First-principles data

formula, symmetry, system, theory, result
Fe2Al13, P-1, -, r2SCAN, Fe 3d PDOS at EF (states/eV/Fe atom) 0.88; Al 3p PDOS at EF (states/eV/Al atom) 0.20
monoclinic Ba2Nb2O7, C2/m, absolute temperature 300 K, r2SCAN, κL 2.0 W/mK; κL (isotopically pure) 2.0 W/mK; phonon thermal conductivity for a grain size of 100 nm 1.7 W/mK; lattice thermal diffusivity αL 1.2 mm²/s; CV per unit volume 1.62 MJ/(m³ K); heat-capacity-weighted mean anharmonic linewidth relative to frequency (%) 5.1